Computed values

Zr2AuAg (P4mm, tetragonal) by DFT-PBEsol => lowest optical phonon at the zone centre (negative if imaginary) 109.3 cm⁻¹, resistivity from phonons at 300 K (in the basal plane) 14.28 μΩ cm, resistivity from phonons at 300 K (along c) 16.21 μΩ cm, electron-phonon coupling constant λ 0.253, electrons' mean free path at 300 K 9.493 nm